According to r2SCAN+D3(BJ), TaNbS2Te2 (P3m1) has a volume of the conventional unit cell of 139.8 Å³, a number of formula units Z of 1 and a volume per atom of 23.29 Å³. According to BEEF-vdW, Cu₃SSeTl₂ (R3m) has a volume of the conventional unit cell (hexagonal axes, Z = 3) of 483.1 Å³ and a volume per atom of 23.00 Å³. At the r2SCAN+U+rVV10 level, alpha-quartz GeO₂ (P3₁21) shows a volume of the conventional unit cell (9 atoms) of 118.6 Å³. At the r2SCAN meta-GGA level, HgTe (F-43m) shows a volume of the conventional unit cell of 284.0 Å³, a number of atoms in the cell of 8 and a volume per atom of 35.51 Å³. At the DFT-LDA level, AlKS₂ (Ama2) shows a volume of the conventional unit cell of 426.9 Å³ and a number of atoms in the cell of 16. According to PET-OMat-S (machine-learned potential), PbTa₂ (I4/mmm) has a volume of the conventional unit cell (6 atoms) of 121.1 Å³. At the GGA-PBE level, Ge₂Si₄Ta₃ (C2) shows a volume of the conventional unit cell of 274.2 Å³ and a number of atoms in the cell of 18. According to r2SCAN meta-GGA, HfN₂Sc (I4₁/amd) has a volume of the conventional unit cell (Z = 4) of 182.9 Å³ and a volume per atom of 11.43 Å³.